First-principles data

According to HSE, S vacancy in Bi4Cu4S9 (space group Pnma) (site 4c at 0.19 0.25 0.25) (remark: further charges may be stable) has a transition level above valence band (0/-2) of 1.03 eV and a transition level below conduction band (0/-2) of 0.51 eV. According to r²SCAN, La<sub>3</sub>RhCu (space group No. 14) has a field gradient Vzz (Rh) of -8.32 ×10²¹ V/m², a field gradient's asymmetry (Rh) of 0.99, a field gradient Vzz (Cu) of -4.34 ×10²¹ V/m², a field gradient's asymmetry (Cu) of 0.80, a quadrupole coupling size (Cu) of 23.1 MHz and a highest NQR line (Cu) of 12.7 MHz. According to r²SCAN+rVV10 shifted to the HSE06 gap, KAgPS<sub>3</sub> (space group No. 12) has a calculated onset above band gap of 0.07 eV, an onset of direct absorption at 10 per μm of 3.76 eV, a direct absorption at 589 nm of 0.00 per μm and an efficiency of an ideal solar cell 0.5 μm thick by direct absorption of 9.3 %. According to r²SCAN, LaMn<sub>4</sub>Al<sub>8</sub> (space group No. 12) (remark: not the ground state) has a density of states within about 0.4 eV of the Fermi level of 0.504 states/eV per atom, a spin polarisation near the Fermi level of -39.30 % and a largest spin moment on one atom of 3.088 μB.